Compound	Space group	Case	Theory	Remark	Formation energy per atom [eV/atom]	lab value
Ga₄Ir₃Rh	P4/mmm	-	r2SCAN	-	-0.51	-
ScAsO₄	I4₁/a	-	r2SCAN	-	-2.46	-
chalcopyrite CdSiP₂	-	-	HSE06	-	-0.27	formation enthalpy = -108.8 kJ/mol, or -0.2819 eV/atom
ZnAg₁₆Ca₇Se₁₆	C2	-	r2SCANh	-	-0.94	-
Pd4Au5	C2/m	-	vdW-DF	-	-0.07	-
PtSe₆Br₂	P1̄	-	optB88-vdW	-	-0.19	-
Ba2AgGe	P21/m	-	r2SCAN	-	-0.45	-
Al₄In₂AgLi₅Se₁₂	I4̄	-	PBEsol	-	-0.91	-
GaLiSe₂	P4/nmm	Pccm order with 0% unlike pairs	r2SCAN+D3(BJ)	-	-0.60	-
ZrSnGe₂O₇	C2	-	r2SCAN	-	-2.19	-
NaHF₂	Pnnm	-	BLYP	doubtful: it includes the strain energy of another functional's geometry	-2.28	NaHF2 (R-3m): formation enthalpy = -216.6 kcal/mol, or -2.348 eV/atom (298 K)
SrPtZnGa	R3m	-	r2SCAN	-	-0.70	-
BaHgPaBr6	P-31c	-	r2SCAN+rVV10	-	-1.67	-
Zn₄TeSSe₂	P1	-	SCAN	doubtful: it includes the strain energy of another functional's geometry	-0.71	-
AgKO₂	Cmcm	-	TPSS	doubtful: it includes the strain energy of another functional's geometry	-0.68	-
SnBa₄S₅	Cm	-	r2SCAN+rVV10	-	-2.02	-